Computed values

* Sr₃Rh₄Bi₄ (I4̄3m, cubic): r²SCAN+rVV10 average Sr Bader charge 1.37 e, average Rh Bader charge -0.66 e, average Bi Bader charge -0.36 e
* NbMo5 (Cmmm): r²SCAN average Nb Bader charge 0.68 e, average Mo Bader charge -0.14 e
* Ce₄Pa₃UN₈ (R3̄m, rhombohedral): r²SCAN average Ce Bader charge 1.43 e, average Pa Bader charge 2.11 e, average U Bader charge 2.03 e, average N Bader charge -1.76 e
* ordered PdTe₀.₅Se₁.₅ (C2/m, monoclinic): r²SCAN+rVV10 average Pd Bader charge 0.15 e, average Te Bader charge 0.31 e, average Se Bader charge -0.20 e
* UV2Se6 (C2/m): r²SCAN+rVV10 average U Bader charge 1.94 e, average V Bader charge 1.42 e, average Se Bader charge -0.79 e
* Y₂Bi₂O₇ (Cm, monoclinic): r²SCAN average Y Bader charge 2.26 e, average Bi Bader charge 2.20 e, average O Bader charge -1.27 e
* HfTi₄Te₈ (C2, monoclinic): r²SCAN+rVV10 average Hf Bader charge 1.80 e, average Ti Bader charge 1.43 e, average Te Bader charge -0.94 e
* LiBiMo₂O₈ (I4̄, tetragonal): r²SCAN average Li Bader charge 0.94 e, average Bi Bader charge 2.16 e, average Mo Bader charge 2.75 e, average O Bader charge -1.08 e
* C₁₇H₁₇NO₃ (P2₁/m, monoclinic): r²SCAN+rVV10 average C Bader charge 0.07 e, average H Bader charge 0.04 e, average O Bader charge -0.71 e, average N Bader charge 0.35 e
* Fr₂P₂S₆ (Immm, orthorhombic): r²SCAN+rVV10 average Fr Bader charge 0.84 e, average P Bader charge 1.73 e, average S Bader charge -0.86 e
* Ba₈Pd₂Pt₃ (C2/m, monoclinic): r²SCAN average Ba Bader charge 1.03 e, average Pd Bader charge -1.58 e, average Pt Bader charge -1.71 e
* Fe₂Ni₅Cu (I4/mmm, tetragonal): r²SCAN average Fe Bader charge 0.51 e, average Ni Bader charge -0.19 e, average Cu Bader charge -0.10 e
* DyNiBi (F4̄3m, cubic): r²SCAN average Dy Bader charge 1.50 e, average Ni Bader charge -0.76 e, average Bi Bader charge -0.74 e
* CsCo₂InCl₈ (R3̄, rhombohedral): r²SCAN+U+rVV10 average Cs Bader charge 0.89 e, average Co Bader charge 1.23 e, average In Bader charge 1.76 e, average Cl Bader charge -0.64 e
* Cs₂CaYbAs₂ (P4̄m2, tetragonal): r²SCAN+rVV10 average Cs Bader charge 0.66 e, average Ca Bader charge 1.37 e, average Yb Bader charge 1.31 e, average As Bader charge -2.00 e
* BaSrF4 (I41/amd): r²SCAN average Ba Bader charge 1.71 e, average Sr Bader charge 1.73 e, average F Bader charge -0.86 e
* La₃Zn₈Ga₃ (C2/m, monoclinic): r²SCAN average La Bader charge 1.40 e, average Zn Bader charge -0.31 e, average Ga Bader charge -0.58 e
* Fe2O(CO3)2 (P21/c): r²SCAN+U average Fe Bader charge 1.90 e, average C Bader charge 2.40 e, average O Bader charge -1.23 e
* Ag₃MnBr₂F₆ (C2/m, monoclinic): r²SCAN+U average Ag Bader charge 0.77 e, average Mn Bader charge 2.26 e, average Br Bader charge -0.29 e, average F Bader charge -0.66 e
* C₄H₁₁NO₄ (P2₁, monoclinic): r²SCAN+rVV10 average C Bader charge 0.65 e, average H Bader charge 0.33 e, average O Bader charge -1.26 e, average N Bader charge -1.16 e
* YbGa₂ (P6/mmm, hexagonal): r²SCAN average Yb Bader charge 1.35 e, average Ga Bader charge -0.68 e
* HgInPSe (R3m, rhombohedral): r²SCAN+rVV10 average Hg Bader charge 0.35 e, average In Bader charge 1.02 e, average P Bader charge -0.76 e, average Se Bader charge -0.61 e
* LaFePdSi2 (I-4m2): r²SCAN average La Bader charge 1.54 e, average Fe Bader charge 0.16 e, average Pd Bader charge -0.95 e, average Si Bader charge -0.38 e
* Ti2Pd3In (P-3m1): r²SCAN average Ti Bader charge 1.50 e, average Pd Bader charge -1.10 e, average In Bader charge 0.31 e
* Hg₃GaI (P1, triclinic): r²SCAN+rVV10 average Hg Bader charge -0.01 e, average Ga Bader charge 0.46 e, average I Bader charge -0.43 e
* Ni₄ZnN (C2/c, monoclinic): r²SCAN average Ni Bader charge 0.22 e, average Zn Bader charge 0.28 e, average N Bader charge -1.16 e
* BaPtBiSb (Cmcm, orthorhombic): r²SCAN+rVV10 average Ba Bader charge 1.30 e, average Pt Bader charge -1.05 e, average Bi Bader charge 0.26 e, average Sb Bader charge -0.51 e
* Na₂Yb₂B₂TeO₁₀ (P2₁/c, monoclinic): r²SCAN average Na Bader charge 0.89 e, average Yb Bader charge 2.23 e, average B Bader charge 2.41 e, average Te Bader charge 3.43 e, average O Bader charge -1.45 e
* La₃MgRh (C2/m, monoclinic): r²SCAN average La Bader charge 0.84 e, average Mg Bader charge -0.71 e, average Rh Bader charge -1.80 e
* YAg₃P₂S₈ (C2/c, monoclinic): r²SCAN average Ag Bader charge 0.48 e, average Y Bader charge 2.04 e, average P Bader charge 1.55 e, average S Bader charge -0.82 e
* TiAu₄Al (Cmmm, orthorhombic): r²SCAN average Ti Bader charge 1.60 e, average Au Bader charge -0.87 e, average Al Bader charge 1.89 e
* ScZrTiAl (P4/nmm): r²SCAN average Sc Bader charge 1.01 e, average Zr Bader charge -0.20 e, average Ti Bader charge 0.58 e, average Al Bader charge -1.39 e